First-principles data

- InAgGeSe₄ in I4̄, 600 K: r2SCAN+rVV10 phononic part of the thermal conductivity for heat flow along the crystallographic a axis 1.1 W/(m K), b-axis lattice thermal conductivity 1.1 W/(m K), c-axis phonon thermal conductivity kph 1.0 W/(m K)
- Pt₃ZnO₆ in Cmmm, 300 K: r²SCAN lattice thermal conductivity (kL) 22 W/(m K), lattice thermal conductivity without isotope scattering 22 W/(m K), lattice thermal conductivity at a grain size of 100 nm 11 W/(m K), lattice thermal diffusivity αL 8.0 mm²/s, volumetric heat capacity at constant volume 2.71 MJ/(m³ K), heat-capacity-weighted anharmonic phonon linewidth as a percentage of frequency 1.2
- beta-TcCl₃, 600 K: r2SCAN+rVV10 lattice thermal conductivity (kL) 3.6 W/(m K), lattice thermal conductivity without isotope scattering 3.6 W/(m K), lattice thermal conductivity at a grain size of 100 nm 2.7 W/(m K), lattice thermal diffusivity αL 1.9 mm²/s, volumetric heat capacity at constant volume 1.89 MJ/(m³ K), heat-capacity-weighted anharmonic phonon linewidth as a percentage of frequency 2.3
- SnCoBi₂O₆ in P2₁/c, 300 K: r2SCAN+U lattice thermal conductivity (kL) 1.4 W/(m K), lattice thermal conductivity without isotope scattering 1.4 W/(m K), lattice thermal conductivity at a grain size of 100 nm 1.3 W/(m K), lattice thermal diffusivity αL 0.53 mm²/s, volumetric heat capacity at constant volume 2.70 MJ/(m³ K), heat-capacity-weighted anharmonic phonon linewidth as a percentage of frequency 7.3
- InBiTeO₆ in P3̄1c, 600 K: r²SCAN lattice thermal conductivity (kL) 2.2 W/(m K), lattice thermal conductivity without isotope scattering 2.2 W/(m K), lattice thermal conductivity at a grain size of 100 nm 1.9 W/(m K), lattice thermal diffusivity αL 0.80 mm²/s, volumetric heat capacity at constant volume 2.79 MJ/(m³ K), heat-capacity-weighted anharmonic phonon linewidth as a percentage of frequency 3.8
- BaGeTeO6 in P-6c2, at 300 K: r²SCAN lattice thermal conductivity (kL) 9.8 W/(m K), lattice thermal conductivity without isotope scattering 10 W/(m K), lattice thermal conductivity at a grain size of 100 nm 6.2 W/(m K), lattice thermal diffusivity αL 4.7 mm²/s, volumetric heat capacity at constant volume 2.07 MJ/(m³ K), heat-capacity-weighted anharmonic phonon linewidth as a percentage of frequency 1.0
- α-GdB₃O₆, 300 K: r²SCAN phononic part of the thermal conductivity for heat flow along the crystallographic a axis 5.3 W/(m K), b-axis lattice thermal conductivity 2.1 W/(m K), c-axis phonon thermal conductivity kph 2.7 W/(m K)
- TaBa₃NaO₆ in R3̄c, 600 K: r²SCAN lattice thermal conductivity (kL) 1.9 W/(m K), lattice thermal conductivity without isotope scattering 1.9 W/(m K), lattice thermal conductivity at a grain size of 100 nm 1.6 W/(m K), lattice thermal diffusivity αL 0.80 mm²/s, volumetric heat capacity at constant volume 2.39 MJ/(m³ K), heat-capacity-weighted anharmonic phonon linewidth as a percentage of frequency 6.3